Simulation summary

| Formula | Symmetry | System | Method | γ_surf [J m⁻²] |
|---|---|---|---|---|
| cubic BiNaS2 | Fd-3m | (100) slab | r²SCAN | 0.27 |